Calculated properties

Ru3Co3ScP4 (space group #187); DFT (r2SCAN); single-crystal elastic constant C11 385 GPa; single-crystal elastic constant C12 144 GPa; single-crystal elastic constant C13 158 GPa; single-crystal elastic constant C33 382 GPa; single-crystal elastic constant C44 113 GPa
Na4H2O (space group #55); DFT (r2SCAN); effective electron mass in the c direction 0.34 m_0; conduction-band effective mass along a 0.72 m_0; electron effective mass me* along the b direction 0.75 m_0
Zr3Mg3N (space group #227); DFT (r2SCAN); bulk elastic modulus 96 GPa
GdP7 (space group #14); DFT (r2SCAN); average Bader charge of Gd 1.81 e; average Bader charge of P -0.26 e
Pb2Zn3P2O14Te2 (space group #14); DFT (r2SCAN); nearest-neighbour bond length d(P–O) 1.53 Å; nearest-neighbour bond length d(Te–O) 1.90 Å; nearest-neighbour bond length d(Zn–O) 1.93 Å; nearest-neighbour bond length d(Pb–O) 2.44 Å
NiSe4 (space group P21/c); r2SCAN+rVV10; mean atomic volume 21 Å³ per atom
CaAg5Zn7 (space group Imm2); DFT (r2SCAN); reflectance at a wavelength of 450 nm 74 %; reflectance at a wavelength of 550 nm 81 %; reflectance at a wavelength of 633 nm 86 %; reflectance at a wavelength of 650 nm 86 %
TiTaSiC3 (space group #156); DFT (r2SCAN); mean atomic volume 12 Å³ per atom
ZnRhNiV (space group #99); DFT (r2SCAN); Re(ε) at 633 nm 3.7; imaginary part of the dielectric constant at a wavelength of 633 nm 28
Fm-3m Ag(100) on P21/c As2S3(010); r2SCAN+rVV10; shortest nearest-neighbor distance across the interface 2.54 Å; interfacial dipole -0.328 eV
Co2Cr (space group #8), under 12 GPa; DFT (PBEsol); a-axis lattice constant 8.856 Å; unit-cell edge length b 2.414 Å; length of lattice vector c 5.725 Å; mass per unit volume 9.513 g/cm^3; average distance from each atom to its closest neighbor 2.388 Å; shortest Cr nearest-neighbour distance 2.381 Å
LaO3 (space group #63); r2SCAN+rVV10 (remark: without LO-TO splitting); maximum zone-center phonon frequency (no LO-TO splitting) 1228 1/cm